{"formula": "Tm3RhO6", "sg": "R-3", "xc": "r²SCAN", "unit cell volume (hexagonal axes) [Å³]": 783.0, "number of formula units Z": 6}
{"formula": "VNbO5", "sg": "P4/nmm", "xc": "optB88-vdW", "unit cell volume (14 atoms) [Å³]": 187.3}
{"formula": "TlBaPbF5", "sg": "Ama2", "xc": "r²SCAN", "unit cell volume (32 atoms) [Å³]": 673.3, "volume per atom [Å³]": 21.04}
{"formula": "CdIn2HfO6", "sg": "R3", "xc": "r²SCAN", "unit cell volume (hexagonal axes, Z = 3) [Å³]": 388.1, "volume per atom [Å³]": 12.94}
{"formula": "BiTe", "sg": "Fm-3m", "xc": "DFT-LDA", "unit cell volume (8 atoms) [Å³]": 259.1, "volume per atom [Å³]": 32.38}
{"formula": "HfZr", "sg": "Cmmm", "xc": "GGA-PBE", "unit cell volume (4 atoms) [Å³]": 90.48, "volume per atom [Å³]": 22.62}
{"formula": "PtSn4", "sg": "Ccce", "xc": "r²SCAN", "unit cell volume (20 atoms) [Å³]": 476.2, "volume per atom [Å³]": 23.81}
{"formula": "Ca2Ti2O5Cl2", "sg": "I4/mmm", "xc": "rev-vdW-DF2", "unit cell volume (Z = 2) [Å³]": 338.4}
{"formula": "La2ScPt4Si3", "sg": "P-4m2", "xc": "r²SCAN", "unit cell volume [Å³]": 192.2, "number of formula units Z": 1}
{"formula": "Eu2Cu5Si8", "sg": "P-3m1", "xc": "PBE+U", "unit cell volume (Z = 1) [Å³]": 256.5}
{"formula": "Ag2BiAsO6", "sg": "C2", "xc": "DFT-LDA", "unit cell volume [Å³]": 263.5, "number of formula units Z": 2}
{"formula": "ordered PdGa0.5Al0.5Os2As2Te3", "sg": "P-1", "xc": "r²SCAN+rVV10", "unit cell volume (36 atoms) [Å³]": 726.1}
{"formula": "Bi2TeO6", "sg": "Cmce", "xc": "r²SCAN", "unit cell volume (36 atoms) [Å³]": 483.5, "volume per atom [Å³]": 13.43}
{"formula": "KNiCrF6", "sg": "F-43m", "xc": "r²SCAN", "unit cell volume [Å³]": 478.8, "number of atoms in the cell": 36, "volume per atom [Å³]": 13.30}
{"formula": "HfTcSb", "sg": "Pnma", "xc": "r²SCAN", "unit cell volume (12 atoms) [Å³]": 231.1}
{"formula": "Ag2In3", "sg": "P-3m1", "xc": "PET-OMat-S (machine-learned potential)", "unit cell volume (5 atoms) [Å³]": 119.9}